Computed values

| formula | symmetry | case | method | result | expt. |
|---|---|---|---|---|---|
| rhombohedral SmKTe2 | R-3m | - | r2SCAN with spin–orbit coupling | intrinsic σ/τ along the a axis at 600 K 5.4e-05 ×10¹⁸ per Ω m s; intrinsic σ/τ along the a axis at 900 K 0.0053 ×10¹⁸ per Ω m s; σcc/τ at zero doping and T = 600 K 1.6e-05 ×10¹⁸ per Ω m s; σcc/τ at zero doping and T = 900 K 0.0016 ×10¹⁸ per Ω m s | - |
| InP | - | Mo substituting for In, optimal growth conditions for forming the defect | r2SCAN+rVV10 with HSE06 band edges | defect formation energy at the valence band maximum (q = +3) 2.41 eV; defect formation energy at the valence band maximum (q = +2) 2.00 eV; defect formation energy at the valence band maximum (q = +1) 1.79 eV; defect formation energy at the valence band maximum (q = 0) 2.81 eV; defect formation energy at the valence band maximum (q = -1) 4.21 eV; defect formation energy at the valence band maximum (q = -2) 6.28 eV | - |
| KMgNpCl6 | P-31c | - | r2SCAN+rVV10 | Mg–Cl nearest-neighbor distance 2.51 Å; Np–Cl nearest-neighbor distance 2.75 Å; K–Cl nearest-neighbor distance 3.08 Å | - |
| tetragonal AgPt2La2 | P4/mbm | - | DFT-r2SCAN | modulus of elasticity in shear 23.8 GPa; tensile modulus 65.4 GPa; Poisson's ratio ν 0.37; mass per unit volume 10.6 g/cm3; bulk modulus under hydrostatic loading 85.2 GPa; universal anisotropy 0.77 | - |
| Nb3VRu2 | Cmmm | - | DFT-r2SCAN | Nb–V nearest-neighbor distance 2.69 Å; Nb–Ru nearest-neighbor distance 2.73 Å | - |
| β-Sn3N4 | P63/m | - | DFT-PBEsol | cell volume per atom 16.6 Å3/atom | - |
| monoclinic Ti3Hf2C4 | C2/m | - | DFT-r2SCAN | formation energy -0.94 eV per atom | - |
| hexagonal AlMnGd3S7 | P63 | T/K = 300 | DFT-r2SCAN | third- to second-order force ratio F3/F2 in percent at classical thermal displacements 17; percentage share of four-phonon interactions in the scattering of heat-conducting phonons 5; coherence contribution to lattice thermal conductivity in percent 12 | - |
| La2Pt3In5 | Cmc21 | - | DFT-r2SCAN | N(EF) with SOC 0.53 per eV per atom | - |
| PbO | Pnma | - | r2SCAN+rVV10 | modulus of elasticity in shear 9.9 GPa; tensile modulus 26.6 GPa; Poisson's ratio ν 0.34; mass per unit volume 9.87 g/cm3; bulk modulus under hydrostatic loading 24.9 GPa; universal anisotropy 7.9 | PbO (litharge (tetragonal), P4/nmm): density = 9.3 g/cm³; PbO (massicot (β-PbO), Pbcm): bulk modulus = 23 GPa (298 K, isothermal) |
| YFeSi | P4/nmm | - | BEEF-vdW | mass per unit volume 5.43 g/cm3; density of states at the Fermi level 0.91 per eV per atom | - |
| Sb2S3(100)/ZnGeP2(110) stack | - | - | r2SCAN+rVV10 | W_sep 0.54 J/m²; minimum interfacial distance 2.13 Å; interface dipole potential step ΔV -0.44 eV | - |